r2SCAN run on Ra₃ZnGe₂O₈ (P3̄m1) finished: electrons per atom (filled shells, Zn 3d) = 10, band centre from the valence band top (filled shells, Zn 3d) = -4.38 eV, electrons per atom (filled shells, Ge 4s) = 0.5, band centre from the valence band top (filled shells, Ge 4s) = -6.32 eV, electrons per atom (filled shells, Ge 4p) = 1.0, band centre from the valence band top (filled shells, Ge 4p) = -3.23 eV
r2SCAN run on AgNb(AsO₄)₂ (P3̄m1) finished: electrons per atom (filled shells, As 4p) = 1.2, band centre from the valence band top (filled shells, As 4p) = -5.10 eV, electrons per atom (filled shells, O 2p) = 4.9, band centre from the valence band top (filled shells, O 2p) = -2.89 eV
r2SCAN run on Fr₂RuF₆ (P3̄m1) finished: electrons per atom (filled shells, Ru 4d) = 5.6, band centre from the valence band top (filled shells, Ru 4d) = -4.08 eV, electrons per atom (filled shells, F 2p) = 5.6, band centre from the valence band top (filled shells, F 2p) = -4.68 eV
r2SCAN run on Sr₂Al₂Ge₂P (C2/m) finished: electrons per atom (filled shells, Al 3p) = 2.0, electrons per atom (filled shells, Ge 4s) = 1.5, band centre from the Fermi level (filled shells, Ge 4s) = -7.97 eV, electrons per atom (filled shells, Ge 4p) = 3.4, band centre from the Fermi level (filled shells, Ge 4p) = -2.10 eV, electrons per atom (filled shells, P 3p) = 4.5
r2SCAN run on Ba₃Ca₁₂Mg (P4/mmm) finished: electrons per atom (filled shells, Ba 5p) = 6.0, band centre from the Fermi level (filled shells, Ba 5p) = -14.39 eV
r2SCAN run on Ni3PdSi4 (P21/m) finished: electrons per atom (filled shells, Ni 3d) = 8.9, band centre from the Fermi level (filled shells, Ni 3d) = -3.00 eV, electrons per atom (filled shells, Pd 4d) = 9.2, band centre from the Fermi level (filled shells, Pd 4d) = -4.88 eV, electrons per atom (filled shells, Si 3p) = 2.8, band centre from the Fermi level (filled shells, Si 3p) = -4.65 eV
r2SCAN run on EuThPd2 (P21/m) finished: electrons per atom (filled shells, Th 5f) = 0.5, band centre from the Fermi level (filled shells, Th 5f) = -2.58 eV, electrons per atom (filled shells, Pd 4d) = 9.2, band centre from the Fermi level (filled shells, Pd 4d) = -3.62 eV
r2SCAN run on Hf₂ZrNiPd₃As₄ (Pm) finished: electrons per atom (filled shells, Pd 4d) = 9.2, band centre from the Fermi level (filled shells, Pd 4d) = -3.79 eV, electrons per atom (filled shells, As 4s) = 1.5, band centre from the Fermi level (filled shells, As 4s) = -12.15 eV, electrons per atom (filled shells, As 4p) = 3.7, band centre from the Fermi level (filled shells, As 4p) = -4.26 eV
r2SCAN run on MgZr₄C₃ (R3̄m) finished: electrons per atom (filled shells, Zr 4d) = 2.9, electrons per atom (filled shells, C 2p) = 3.3, band centre from the Fermi level (filled shells, C 2p) = -3.05 eV
r2SCAN+rVV10 run on C₁₂H₈Cl₂FeO₄S₈ (P1̄) finished: electrons per atom (filled shells, Fe 3d) = 5.8, band centre from the valence band top (filled shells, Fe 3d) = -5.56 eV, electrons per atom (filled shells, H 1s) = 0.6, band centre from the valence band top (filled shells, H 1s) = -6.50 eV, electrons per atom (filled shells, C 2p) = 2.4, band centre from the valence band top (filled shells, C 2p) = -6.45 eV
r2SCAN run on Y₂Ni₇Al₁₂ (P6̄) finished: electrons per atom (filled shells, Y 4d) = 2.2, band centre from the Fermi level (filled shells, Y 4d) = -2.46 eV, electrons per atom (filled shells, Ni 3d) = 8.9, band centre from the Fermi level (filled shells, Ni 3d) = -2.29 eV, electrons per atom (filled shells, Al 3p) = 2.3, band centre from the Fermi level (filled shells, Al 3p) = -3.79 eV
r2SCAN run on InGaO₂ (R3̄m) finished: electrons per atom (filled shells, In 5s) = 0.8, band centre from the Fermi level (filled shells, In 5s) = -6.53 eV, electrons per atom (filled shells, In 5p) = 1.5, band centre from the Fermi level (filled shells, In 5p) = -3.94 eV, electrons per atom (filled shells, Ga 4s) = 0.5, band centre from the Fermi level (filled shells, Ga 4s) = -7.64 eV
r2SCAN run on Sr5InGa5 (P-6m2) finished: electrons per atom (filled shells, Ga 4p) = 2.5, band centre from the Fermi level (filled shells, Ga 4p) = -2.52 eV
r2SCAN run on La₂Pd₃Al₂ (Cmcm) finished: electrons per atom (filled shells, La 5d) = 2.0, band centre from the Fermi level (filled shells, La 5d) = -2.49 eV, electrons per atom (filled shells, La 4f) = 0.2, band centre from the Fermi level (filled shells, La 4f) = -2.13 eV, electrons per atom (filled shells, Pd 4d) = 9.3, band centre from the Fermi level (filled shells, Pd 4d) = -3.47 eV
r2SCAN run on RhAu₂In₂Bi₂ (C2/m) finished: electrons per atom (filled shells, Rh 4d) = 8.5, band centre from the Fermi level (filled shells, Rh 4d) = -2.22 eV, electrons per atom (filled shells, Au 5d) = 9.6, band centre from the Fermi level (filled shells, Au 5d) = -4.83 eV, electrons per atom (filled shells, In 5s) = 1.4, band centre from the Fermi level (filled shells, In 5s) = -5.39 eV
r2SCAN run on Eu₂Re₂O₇ (Ima2) finished: electrons per atom (filled shells, O 2p) = 4.9, band centre from the Fermi level (filled shells, O 2p) = -5.10 eV
r2SCAN run on Ni₃Pd₂Se₈ (C2/m) finished: electrons per atom (filled shells, Ni 3d) = 8.6, band centre from the Fermi level (filled shells, Ni 3d) = -2.59 eV, electrons per atom (filled shells, Pd 4d) = 9.0, band centre from the Fermi level (filled shells, Pd 4d) = -3.23 eV, electrons per atom (filled shells, Se 4p) = 4.3, band centre from the Fermi level (filled shells, Se 4p) = -3.82 eV
r2SCAN+U run on CaTi₂O₄ (Pmmn) finished: electrons per atom (filled shells, Ti 3d) = 2.2, band centre from the valence band top (filled shells, Ti 3d) = -3.56 eV, electrons per atom (filled shells, O 2p) = 5.1, band centre from the valence band top (filled shells, O 2p) = -4.93 eV
r2SCAN run on YCu₄Al₈Si (I4/mmm) finished: electrons per atom (filled shells, Si 3p) = 3.1, band centre from the Fermi level (filled shells, Si 3p) = -3.71 eV
r2SCAN run on Sc₄IrGe₈ (Pmm2) finished: electrons per atom (filled shells, Ge 4p) = 2.8, band centre from the Fermi level (filled shells, Ge 4p) = -3.39 eV
r2SCAN run on Sc6Rh2Zn (Immm) finished: electrons per atom (filled shells, Sc 3d) = 1.8, band centre from the Fermi level (filled shells, Sc 3d) = -1.53 eV, electrons per atom (filled shells, Rh 4d) = 8.5, band centre from the Fermi level (filled shells, Rh 4d) = -3.00 eV, electrons per atom (filled shells, Zn 3d) = 9.9, band centre from the Fermi level (filled shells, Zn 3d) = -6.96 eV
r2SCAN+U run on Ce₄WO₁₀ (I4/m) finished: electrons per atom (filled shells, O 2p) = 4.7, band centre from the valence band top (filled shells, O 2p) = -2.96 eV
r2SCAN run on HfTa₅B₄ (P4/m) finished: electrons per atom (filled shells, Hf 5d) = 3.1, band centre from the Fermi level (filled shells, Hf 5d) = -2.13 eV, electrons per atom (filled shells, Ta 5d) = 3.9, band centre from the Fermi level (filled shells, Ta 5d) = -2.51 eV, electrons per atom (filled shells, B 2p) = 2.6, band centre from the Fermi level (filled shells, B 2p) = -3.52 eV
r2SCAN run on Sc₃CrFe₈ (R3m) finished: electrons per atom (filled shells, Sc 3d) = 2.0, band centre from the Fermi level (filled shells, Sc 3d) = -1.84 eV, electrons per atom (filled shells, Cr 3d) = 4.8, band centre from the Fermi level (filled shells, Cr 3d) = -2.61 eV, electrons per atom (filled shells, Fe 3d) = 6.8, band centre from the Fermi level (filled shells, Fe 3d) = -2.39 eV